compound  functional  result
crystal of GaAs grown at anion share 0.6 and a temperature of 800 °C, with beryllium doping of 10^18.8 per cm³  VASP (PBEsol with hybrid band edges)  log10 p (cm^-3) 18.80; chemical-potential supersaturation -0.580 eV
crystal of ZnTe grown at anion share 0.22 and a temperature of 1000 °C, with arsenic doping of 10^19.95 per cm³  VASP (PBEsol with hybrid band edges)  log10 p (cm^-3) 19.84; acceptor level above the valence band maximum 0.0495 eV; log10 of the compensating charge density in e/cm³ 19.27; chemical-potential supersaturation 0.183 eV
crystal of GaP with beryllium doping of 10^16.4 per cm³, thermally annealed at 350 °C following 480 °C growth at anion share 0.8 under hydrogen at 10^−3.5 bar  VASP (PBEsol)  log10 p (cm^-3) 16.39; chemical-potential supersaturation -0.647 eV
3C polytype of SiC containing 10^19.2 Al dopant atoms/cm³ after growth at 1600 °C with anion share 1  VASP (PBEsol with hybrid band edges)  log10 p (cm^-3) 19.08; acceptor level above the valence band maximum 0.0839 eV; chemical-potential supersaturation -0.141 eV